| Compound | Space group | Method | Result |
|---|---|---|---|
| HgBiOSe | C2 | r2SCAN meta-GGA | unit cell volume (Z = 4) 362.4 Å³ |
| Ta3VCo2 | Fmm2 | SOGGA11 | cell volume V (24 atoms) 368.8 Å³ |
| Hf₇W₆O₃₀ | P3 | BLYP | unit cell volume (43 atoms) 623.1 Å³; volume per atom 14.49 Å³ |
| ilmenite-type MgSnO₃ | - | LDA+U | unit cell volume (hexagonal axes, Z = 6) 337.2 Å³ |